Calculated properties

We ran r²SCAN on lutetium molybdate (Lu₂Mo₃O₁₂) (P-42₁m, No. 113) and found that its mean Bader basin volume (Lu) is 12.1 Å³, its mean Bader basin volume (Mo) is 11.4 Å³ and its mean Bader basin volume (O) is 17.0 Å³.